Simulation summary

We ran r2SCANh on TaW2C in I4/mmm and found that its volume of the conventional unit cell is 110.9 Å³ and its number of formula units Z is 2.
We ran DFT (r2SCAN) on Mn5RhIr4Pd in P4/mmm and found that its unit-cell volume is 603.7 Å³ and its number of formula units Z is 4.
When C10H12N2O2S in P-1 is calculated with r2SCAN+rVV10, the unit-cell volume (54 atoms) is 526.5 Å³.
When SnGe5 in P3m1 is calculated with DFT (PBEsol), the unit cell volume (6 atoms) is 148.7 Å³.
We ran DFT (PBEsol) on Pd4GeSi in C2/m and found that its unit-cell volume is 187.4 Å³ and its number of atoms in the cell is 12.
We ran rMS-RPBEl on Mo2Si in I4/mcm and found that its cell volume V is 173.3 Å³, its number of formula units Z is 4 and its volume per atom is 14.44 Å³.
We ran DFT (r2SCAN) on wurtz-stannite Ag2CdSiS4 and found that its conventional cell volume is 356.0 Å³, its number of atoms in the cell is 16 and its volume per atom is 22.25 Å³.
We ran PW91 on Nb2Ta3Ru3 in R-3m and found that its unit cell volume (hexagonal axes, Z = 3) is 405.7 Å³.
When MoAs2 (molybdenum diarsenide) in C2/m is calculated with PET-MAD-S 1.6 (machine-learned potential), the volume of the conventional unit cell is 206.3 Å³ and the number of formula units Z is 4.
When ZrIn3 in I4/mmm is calculated with HSEsol, the volume of the unit cell (Z = 2) is 172.9 Å³.
We ran hybrid DFT (HSE06) on ZnTi(BO3)2 in R-3 and found that its conventional cell volume (hexagonal axes) is 274.2 Å³ and its number of formula units Z is 3.
When Sc3In2N5 in R-3m is calculated with DFT (PBEsol), the cell volume V (hexagonal axes) is 351.2 Å³ and the number of formula units Z is 3.
When tetragonal cerium dicarbide in I4/mmm is calculated with DFT (r2SCAN), the volume of the unit cell (6 atoms) is 92.94 Å³.
We ran DFT (r2SCAN) on Mg2Cd2SeTe3 in Amm2 and found that its volume of the conventional unit cell is 522.6 Å³, its number of formula units Z is 2 and its volume per atom is 32.66 Å³.
We ran RPBE on alpha-NiS in P63/mmc and found that its unit cell volume is 56.12 Å³ and its number of formula units Z is 2.
When Ge2PbC2 in Ima2 is calculated with PET-MAD-S 1.6 (machine-learned potential), the unit cell volume (20 atoms) is 351.8 Å³.
When Na2Li2SrP2 in R-3m is calculated with DFT (r2SCAN), the unit cell volume (hexagonal axes, Z = 3) is 438.0 Å³ and the volume per atom is 20.86 Å³.
We ran MACE-MPA-0 (machine-learned potential) on TiCu2Zn in P4/mmm (remark: doubtful: it relaxed to a cell whose proportions differ from the given one's by over 8%) and found that its cell volume is 55.35 Å³ and its number of atoms in the cell is 4.
When delafossite copper indium oxide in R-3m is calculated with DFT (r2SCAN), the volume of the unit cell (hexagonal axes) is 164.0 Å³ and the number of formula units Z is 3.
When RuNbO4 in Cmmm is calculated with DFT (r2SCAN) (remark: doubtful), the cell volume V is 135.4 Å³, the number of atoms in the cell is 12 and the volume per atom is 11.28 Å³.
When PtBr2F2 in Pmna is calculated with rev-vdW-DF2, the cell volume V is 188.7 Å³ and the number of formula units Z is 2.
We ran DFT (r2SCAN) on PdAgZnTl in F-43m and found that its unit cell volume (16 atoms) is 279.1 Å³.
We ran EAM (force field) on AgCuAl2 in Cm (remark: doubtful: it relaxed to a cell whose proportions differ from the given one's by over 8%) and found that its cell volume V (8 atoms) is 125.5 Å³.
We ran DFT (r2SCAN) on NaYMgWO6 in P21 and found that its volume of the unit cell (20 atoms) is 228.2 Å³.